Calculated properties

With r2SCAN+SOC, we obtain for Al2In2NP3 in Cm, #8 a cell volume V of 319.3 Å³ and a number of atoms in the cell of 16.
Calculations on ordered Mg0.5Hg0.5Te in Aem2, #39 with DFT-HSE06 yield a cell volume V (32 atoms) of 1104 Å³ and a volume per atom of 34.51 Å³.
Calculations on LaCuOS in P4/nmm, #129 with PET-MAD-S 1.6 (machine-learned potential) yield a cell volume V (Z = 2) of 134.0 Å³.
Calculations on ZnCdSe2 in P3m1 with DFT-r2SCAN yield a cell volume V of 102.9 Å³ and a number of formula units Z of 1.
With EAM (force field), we obtain for WTa6 in Fmmm, #69 a cell volume V of 493.8 Å³ and a number of atoms in the cell of 28.
With DFT-PBEsol, we obtain for MnTaNbO6 in P42nm, #102 a cell volume V of 207.9 Å³ and a number of atoms in the cell of 18.
With DFT-PBEsol, we obtain for YPdAs in F-43m a cell volume V of 249.0 Å³ and a number of atoms in the cell of 12.
Calculations on Co4N in P-43m, #215 with DFT-PBE yield a cell volume V (5 atoms) of 52.40 Å³.
Calculations on AlB2-type TaB2 in P6/mmm with DFT-PBEsol yield a cell volume V of 27.15 Å³, a number of formula units Z of 1 and a volume per atom of 9.050 Å³.
With DFT-r2SCAN, we obtain for Rb2TiMo3O12 in C2, #5 a cell volume V of 644.4 Å³ and a number of atoms in the cell of 36.
Calculations on AlPd2Cu in P4/mmm, #123 with PET-MAD-S 1.6 (machine-learned potential) yield a cell volume V (4 atoms) of 54.65 Å³ and a volume per atom of 13.66 Å³.
Calculations on Ti2Co2Pt in P4/mbm, #127 with DFT-r2SCAN yield a cell volume V of 134.4 Å³, a number of formula units Z of 2 and a volume per atom of 13.44 Å³.
Calculations on hexagonal GaN with DFT-PBEsol yield a cell volume V of 45.50 Å³ and a number of formula units Z of 2.
With DFT-r2SCAN, we obtain for Yb2NiOs3 in R-3m, #166 a cell volume V (hexagonal axes) of 302.6 Å³ and a number of atoms in the cell of 18.
Calculations on W4MoN5 in Cm with revPBE yield a cell volume V of 208.9 Å³ and a number of formula units Z of 2.
Calculations on HgIn2Se4 in P-42m, #111 with mBEEF yield a cell volume V of 212.1 Å³, a number of atoms in the cell of 7 and a volume per atom of 30.30 Å³.
Calculations on FeAl in Pm-3m with PET-OMat-S (machine-learned potential) yield a cell volume V of 23.77 Å³, a number of atoms in the cell of 2 and a volume per atom of 11.88 Å³.
With DFT-PBEsol, we obtain for MoPt in Pmma a cell volume V of 59.50 Å³ and a number of formula units Z of 2.
With DFT-r2SCAN, we obtain for MgScRhPt in P4/nmm a cell volume V of 128.4 Å³ and a number of atoms in the cell of 8.
Calculations on Ti2WP2 in P4/mbm, #127 with DFT-r2SCAN yield a cell volume V (Z = 2) of 140.7 Å³.
Calculations on AuCrSe4 in P2/m, #10 with DFT-r2SCAN yield a cell volume V of 136.2 Å³, a number of formula units Z of 1 and a volume per atom of 22.70 Å³.
With DFT-r2SCAN, we obtain for Bi2Ru2O7 in Fd-3m, #227 a cell volume V of 1104 Å³, a number of atoms in the cell of 88 and a volume per atom of 12.55 Å³.
With SevenNet-0 (machine-learned potential), we obtain for WTiN2 in P-3m1, #164 a cell volume V (4 atoms) of 39.89 Å³.
With DFT-PBEsol, we obtain for NaCsTa2S4 in P-3m1 a cell volume V (8 atoms) of 155.5 Å³ and a volume per atom of 19.44 Å³.
Calculations on MgSiO3 in C2/m, #12 with rigid-ion Morse (force field) yield a cell volume V of 190.0 Å³, a number of formula units Z of 4 and a volume per atom of 9.499 Å³.
With DFT-r2SCAN, we obtain for Sc2Ti6N7 in Fm-3m, #225 a cell volume V (Z = 4) of 634.8 Å³.
With SevenNet-0 (machine-learned potential), we obtain for Ti5CrSn2O in Cm (remark: doubtful: it relaxed to a cell whose proportions differ from the given one's by over 8%) a cell volume V (Z = 2) of 284.6 Å³.
Calculations on TiBr2 in C2/m, #12 with HSE06+D3 yield a cell volume V of 282.3 Å³, a number of formula units Z of 4 and a volume per atom of 23.53 Å³.
With r2SCAN+rVV10, we obtain for K4SmHo3Se8 in R-3m, #166 a cell volume V (hexagonal axes) of 1368 Å³ and a number of formula units Z of 3.
With DFT-PBE, we obtain for V2Mo2Ge3Si5 in Amm2 a cell volume V of 336.3 Å³ and a number of formula units Z of 2.
Calculations on Mn2As in P-43m with DFT-r2SCAN yield a cell volume V of 192.6 Å³ and a number of atoms in the cell of 12.
Calculations on beta-MnO2 in P42/mnm, #136 with DFT-PBEsol yield a cell volume V of 54.82 Å³, a number of atoms in the cell of 6 and a volume per atom of 9.136 Å³.